Crystal  Symmetry  Theory  Result
WLaBaNaO₆  F4̄3m  MS1  cell volume V 631.6 Å³; number of atoms in the cell 40
ZnPtIrMg  F4̄3m  MACE-MPA-0 (machine-learned potential)  volume of the conventional unit cell 235.1 Å³; number of atoms in the cell 16
ZrAg₂Cl₆  R3̄  r2SCAN+rVV10  volume of the conventional unit cell (hexagonal axes, Z = 3) 648.5 Å³; volume per atom 24.02 Å³
V₃NbS₈  Imm2  rVV10  unit cell volume 437.9 Å³; number of atoms in the cell 24
Ga₃AlRh₄Li₈  P4̄3m  r2SCAN  unit cell volume 209.9 Å³; number of formula units Z 1; volume per atom 13.12 Å³
PbCa₂SrTeSe₃  Pm  PBEsol  unit-cell volume (Z = 1) 229.9 Å³; volume per atom 28.73 Å³
N₂H₈NaCrF₆  Fm3̄m  r2SCAN  cell volume V (Z = 4) 607.7 Å³
MoW₂Ta  F4̄3m  EAM (force field)  conventional cell volume (Z = 4) 260.5 Å³
CuPt  R3̄m  SevenNet-0 (machine-learned potential)  unit cell volume (hexagonal axes) 168.4 Å³; number of atoms in the cell 12
Bi2Ta2O7  Fd-3m  PBEsol  volume of the conventional unit cell 1208 Å³; number of atoms in the cell 88
Hg₇Au₃  Im3̄m  r2SCAN  cell volume (40 atoms) 948.4 Å³; volume per atom 23.71 Å³
Cd₃ZnTe₄  P4̄3m  MACE-MPA-0 (machine-learned potential)  conventional cell volume 279.4 Å³; number of formula units Z 1
Sc₂SSe₂  Immm  PET-MAD-S 1.6+D3(BJ) (machine-learned potential)  cell volume V 227.0 Å³; number of formula units Z 2
TaNi3Ga2  P4/mmm  r2SCAN  unit-cell volume (6 atoms) 75.67 Å³; volume per atom 12.61 Å³
MnNaO₂  P1̄  MACE-MPA-0+D3(BJ) (machine-learned potential)  conventional cell volume (Z = 1) 44.62 Å³
Al₄Ni₂CoMn  P4/mmm  PBEsol  conventional cell volume 93.22 Å³; number of atoms in the cell 8; volume per atom 11.65 Å³
IrNa₂O₃  C2/m  HSEsol  unit cell volume 263.0 Å³; number of atoms in the cell 24; volume per atom 10.96 Å³
InPtPdHf  F4̄3m  r2SCAN  unit cell volume 282.2 Å³; number of formula units Z 4; volume per atom 17.64 Å³
Mg2SSe  P-4m2  PBEsol  cell volume V 97.08 Å³; number of formula units Z 1
PuNa₂Rb₂Se₄  C2/m  r2SCAN+rVV10  volume of the conventional unit cell (18 atoms) 539.1 Å³; volume per atom 29.95 Å³
VZrN₂  Pmm2  PET-OMat-S (machine-learned potential)  volume of the unit cell 41.94 Å³; number of formula units Z 1
CuGeBi  P3m1  r2SCAN  unit cell volume 66.40 Å³; number of formula units Z 1
AgPtAu6  I4/mmm  EAM (force field)  unit cell volume 265.7 Å³; number of atoms in the cell 16
Pt₂FeMn  P4/mmm  r2SCAN+rVV10  conventional cell volume 56.44 Å³; number of atoms in the cell 4